Simulation summary

Q: What does r2SCAN+DMFT at 600 K, paramagnetic, with an assumed rate for phonons give for VO in Pm-3m (double counting: following, bands: r2scan, kelvin: 600) (remark: with mostly assumed scattering)?
A: The resistivity at 600 K by DMFT is 54 μΩ cm.